Crystal, Symmetry, Theory, Result
CaZnSn, P63mc, r2SCAN, ⟨v_F²⟩^(1/2) 0.54 ×10⁶ m/s; N(EF) for both spins 0.08 per eV per atom; λep 0.09; λtr 0.09; phonon energy ħω where cumulative λtr(ω) reaches λtr/2 14 meV; phonon energy ħω below which 50% of the resistivity ρ(77 K) arises 12 meV
SnP (tin monophosphide), "I4mm, no. 107", PBEsol + SOC, ⟨v_F²⟩^(1/2) 1.34 ×10⁶ m/s; electron–phonon coupling-weighted log-average phonon energy ħω_log 17 meV; Allen–Dynes root-mean-square phonon frequency ω2 22 meV; λ⟨ω²⟩ 180 meV²; median phonon energy weighted by α²F(ω)/ω 25 meV; phonon cutoff energy 34 meV